{"formula": "Sc4CoPt2", "sg": "R-3m, No. 166", "xc": "DFT-r2SCAN", "average Bader charge of Sc [e]": 1.56, "average Bader charge of Co [e]": -0.96, "average Bader charge of Pt [e]": -2.63}
{"formula": "NbRh3Zn2", "sg": "P4/mmm, No. 123", "xc": "DFT-r2SCAN", "average Bader charge of Nb [e]": 1.42, "average Bader charge of Rh [e]": -0.74, "average Bader charge of Zn [e]": 0.39}
{"formula": "Ni2PdZn4", "sg": "I4/mmm, No. 139", "xc": "DFT-r2SCAN", "average Bader charge of Ni [e]": -0.29, "average Bader charge of Pd [e]": -0.58, "average Bader charge of Zn [e]": 0.29}
{"formula": "SbHSF10", "sg": "P21/c, No. 14", "xc": "r²SCAN+rVV10", "average Bader charge of Sb [e]": 3.40, "average Bader charge of H [e]": 0.76, "average Bader charge of S [e]": 2.87, "average Bader charge of F [e]": -0.70}
{"formula": "ZnB9N", "sg": "R-3m, No. 166", "xc": "DFT-r2SCAN", "average Bader charge of Zn [e]": 1.08, "average Bader charge of B [e]": 0.11, "average Bader charge of N [e]": -2.11}
{"formula": "Fe2WO6", "sg": "Pnnm, No. 58", "xc": "r²SCAN+U", "average Bader charge of Fe [e]": 1.96, "average Bader charge of W [e]": 3.22, "average Bader charge of O [e]": -1.19}
{"formula": "WPd12Zn3", "sg": "P4/mmm", "xc": "DFT-r2SCAN", "average Bader charge of W [e]": 1.20, "average Bader charge of Pd [e]": -0.24, "average Bader charge of Zn [e]": 0.55}
{"formula": "Ni4RhCu3", "sg": "P2/c, No. 13", "xc": "DFT-r2SCAN", "average Bader charge of Ni [e]": 0.04, "average Bader charge of Rh [e]": -0.37, "average Bader charge of Cu [e]": 0.07}
{"formula": "AgPH2Se4", "sg": "P1, No. 1", "xc": "DFT-r2SCAN", "average Bader charge of Ag [e]": 0.34, "average Bader charge of P [e]": 0.51, "average Bader charge of H [e]": -0.03, "average Bader charge of Se [e]": -0.20}
{"formula": "Y6PdAg5", "sg": "Cmmm, No. 65", "xc": "DFT-r2SCAN", "average Bader charge of Y [e]": 1.60, "average Bader charge of Pd [e]": -1.93, "average Bader charge of Ag [e]": -1.53}
{"formula": "Ta3WRu", "sg": "Cmcm, No. 63", "xc": "DFT-r2SCAN", "average Bader charge of Ta [e]": 0.70, "average Bader charge of W [e]": -0.83, "average Bader charge of Ru [e]": -1.28}
{"formula": "ScAu6Zn8", "sg": "R-3", "xc": "DFT-r2SCAN", "average Bader charge of Sc [e]": 1.66, "average Bader charge of Au [e]": -0.94, "average Bader charge of Zn [e]": 0.50}